Calculated properties

r2SCAN meta-GGA predicts that CoPt$_8$ [Immm] has a conventional cell volume of 269.5 Å³ and a number of formula units Z of 2. DFT (PBEsol) predicts that GdTiO3 [Pm-3m] has a conventional cell volume (5 atoms) of 57.65 Å³. r²SCAN+U predicts that Ba$_2$GdO$_6$U [Fm$\bar{3}$m] has a conventional cell volume of 684.0 Å³ and a number of formula units Z of 4. r²SCAN+rVV10 predicts that As$_3$Ga$_3$Ru$_4$ [C222] has a conventional cell volume of 608.0 Å³, a number of formula units Z of 4 and a volume per atom of 15.20 Å³. PET-OMat-S (machine-learned potential) gives ZrAl3-type Pd$_3$Tl [I4/mmm] a conventional cell volume (Z = 4) of 271.6 Å³. r²SCAN+rVV10 gives Be$_4$C$_3$Ta [R$\bar{3}$m] a conventional cell volume (hexagonal axes) of 188.4 Å³, a number of formula units Z of 3 and a volume per atom of 7.850 Å³. r²SCAN+rVV10 gives CuGa$_{2}$AsS$_{2}$ [I$\bar{4}$m2, #119] a conventional cell volume (12 atoms) of 236.9 Å³. DFT-LDA predicts that AgC$_2$Li [P$\bar{6}$m2] has a conventional cell volume (Z = 1) of 60.43 Å³. r²SCAN+U+rVV10 predicts that Cl$_9$N$_3$Tc$_3$W [Cm] has a conventional cell volume of 656.3 Å³ and a number of formula units Z of 2. DFT (PBEsol) predicts that Ni3Ir [Pmm2] has a conventional cell volume of 46.06 Å³ and a number of atoms in the cell of 4. DFT (PBEsol) predicts that NOTi$_2$ [P4/mmm] has a conventional cell volume (4 atoms) of 37.49 Å³. HSE06 hybrid DFT gives Ti2MoNi [P4/mmm] a conventional cell volume (4 atoms) of 58.19 Å³. r²SCAN+D3(BJ) gives BiMg$_4$N$_6$Sb [Cm] a conventional cell volume of 330.5 Å³ and a number of atoms in the cell of 24. vdW-DF-C09 gives CNaOP [R3m] a conventional cell volume (hexagonal axes, 12 atoms) of 232.8 Å³. r²SCAN+rVV10 predicts that MnS2 [Pa-3] has a conventional cell volume (12 atoms) of 167.2 Å³. BEEF-vdW predicts that Ge$_2$Na$_5$ [R$\bar{3}$m] has a conventional cell volume (hexagonal axes) of 520.6 Å³ and a number of atoms in the cell of 21. r²SCAN+rVV10 predicts that C$_{12}$H$_8$ClNO$_5$S [P$\bar{1}$] has a conventional cell volume of 621.6 Å³, a number of atoms in the cell of 56 and a volume per atom of 11.10 Å³. r²SCANh predicts that GeIn$_2$MgNa$_4$S$_6$Se$_2$ [P2/m] has a conventional cell volume (Z = 1) of 332.0 Å³. r2SCAN meta-GGA predicts that O$_{12}$Ta$_2$Y$_5$ [C2/m] has a conventional cell volume (38 atoms) of 510.4 Å³ and a volume per atom of 13.43 Å³. r²SCAN+U predicts that spinel MgMn$_2$O$_4$ [I4$_1$/amd] has a conventional cell volume of 306.0 Å³, a number of formula units Z of 4 and a volume per atom of 10.93 Å³. HSE06 hybrid DFT gives BiTaO4 [Cm] a conventional cell volume of 183.6 Å³ and a number of atoms in the cell of 12. r²SCAN+rVV10 predicts that Cu$_2$GeNiP$_4$ [P1] has a conventional cell volume (80 atoms) of 1249 Å³ and a volume per atom of 15.61 Å³. rev-vdW-DF2 gives GeTe$_2$Zn [P3m1] a conventional cell volume (Z = 1) of 114.0 Å³. DFT (PBEsol) predicts that Al$_3$As$_2$In$_2$P$_3$ [R3m] has a conventional cell volume (hexagonal axes, 30 atoms) of 700.4 Å³. r²SCAN+rVV10 gives Ca$_4$S$_5$Sn$_3$ [I4/mmm] a conventional cell volume (Z = 2) of 597.1 Å³. r2SCAN meta-GGA gives Cu$_3$La$_3$Ni$_2$ [P$\bar{6}$2m] a conventional cell volume of 174.4 Å³ and a number of atoms in the cell of 8. r2SCAN meta-GGA predicts that Al$_2$Cs$_2$SSe$_3$ [Pm] has a conventional cell volume of 300.9 Å³ and a number of formula units Z of 1. r²SCAN+U+rVV10 gives C12H22Cl2CoN2O12 [P-1] a conventional cell volume (Z = 1) of 494.2 Å³. DFT (PBE) predicts that Pb$_2$W [P6$_2$22] has a conventional cell volume of 204.4 Å³, a number of formula units Z of 3 and a volume per atom of 22.71 Å³. r2SCAN meta-GGA gives CoGaSr [C2/m] a conventional cell volume of 564.2 Å³ and a number of atoms in the cell of 24. DFT-LDA predicts that GePt [R$\bar{3}$m] has a conventional cell volume (hexagonal axes) of 243.5 Å³, a number of formula units Z of 6 and a volume per atom of 20.29 Å³. PBEsol, at 300 K with vibrations, on the crystal relaxed again in that gives Li$_2$O [Fm$\bar{3}$m] a conventional cell volume of 99.48 Å³ and a number of formula units Z of 4.